Computed values

* SnGe [Fm-3m]: PW91 cell volume (8 atoms) 196.1 Å³